Calculated properties

| compound | space group | system | theory | remark | result |
|---|---|---|---|---|---|
| C12H14N2O2S | P2_1, #4 | - | r2SCAN+rVV10 | - | mh* along a 4.8 m0; hole effective mass along b 37 m0 |
| Ca3Al2Si4 | C2/m, #12 | - | r2SCAN | - | ε′(633 nm) 12; dielectric loss factor ε″ at 633 nm wavelength 21 |
| MgLuAlO4 | R3m, #160 | - | r2SCAN+D3(BJ) | doubtful | reciprocal of the direction-averaged inverse hole effective mass 2.037 m0 |
| Cmce Ba2PdF6(100) on Fm-3m SrS(100) | - | - | r2SCAN+rVV10 | - | work of separation (WoS) 1.13 J/m²; closest atomic contact across the interface 2.36 Å; interface dipole Δ 0.736 eV |
| C17H15NO2 | P-1, #2 | - | r2SCAN+rVV10 | - | 2p orbital population per N atom (occupied states) 3.2; band center ε_2p − E_VBM of occupied N states -5.33 eV |
| Na3FeSiO4(CO3) | P21/m | - | HSE06 | - | theoretical band gap Eg 4.06 eV |
| LiGdCu2F8 | I222, #23 | - | r2SCAN | - | saturation magnetic polarisation Js 0.41 T |
| half-Heusler TaFeSb | F-43m | - | r2SCAN+SOC | The undoped crystal's own electrons and holes change the coefficient by 10 μV/K or more up to 10¹⁸ per cm³ at 900 K, and the second set's often at heavier doping and lower temperature too. Those values hang on the gap, and on giving electrons and holes the same relaxation time. HSE06 gives these bands a gap of 1.57 eV | intrinsic Seebeck coefficient at 600 K with DOS scattering -822 μV/K; intrinsic Seebeck coefficient at 900 K with DOS scattering -543 μV/K |
| zinc-blende ZnS | - | sulfur-site nitrogen, defect formation energy minimized over growth conditions | r2SCAN with HSE06 band edges | further charges may be stable | defect formation energy with EF halfway between the VBM and CBM 1.57 eV |
| m-HfO2 | - | interstitial copper complexed with oxygen-site sulfur | r2SCAN | the host may rearrange around S_O–Cu_i(+8); S_O–Cu_i(+8) may not be converged; the host may rearrange around S_O(+6); S_O(+6) may not be converged; a level of S_O–Cu_i may be missing | pair binding energy (energy cost of separating the pair) for (S(O)-Cu(i))⁺⁸ from S(O)⁺⁶ + Cu(i)⁺² -2.16 eV |
| Ti6NiSn2 | P-62m, #189 | - | r2SCAN | With all its spins parallel, the crystal lies 27 meV per spin above this order in r2SCAN, which is far less than in the model. So its spins don't follow the model, and none of these values can be relied on | Weiss temperature θW -348 K |
| MgZn6O7 | R3, #146 | - | HSE06 | - | theoretical minimum direct energy gap 2.74 eV; theoretical density 5.26 g/cm3; formation energy ΔEcp relative to the most competing phases 24 meV per atom |